Computed values

crystal & symmetry & system & method & result \\
\hline
CuNi3O6 & Cmmm & - & r2SCAN+U & reflectivity (450 nm) 37 %; reflectivity (550 nm) 38 %; reflectivity (633 nm) 39 %; reflectivity (650 nm) 39 % \\
La$_{2}$NiPt$_{0.75}$Ti$_{0.25}$O$_{6}$ & P2$_{1}$/c, #14 & randomly mixed alloy & r2SCAN+U & average Pt–O bond length 2.03 Å; average Ti–O bond length 1.97 Å \\
Zr4TiNb3Ge4 & I-42m & - & r2SCAN+SOC & ΔE$_{f}$ -0.78 eV/atom \\
PdNiInSn & F-43m, #216 & - & DFT (PBEsol) & electron-phonon resistivity at 300 K 30.8 μΩ cm \\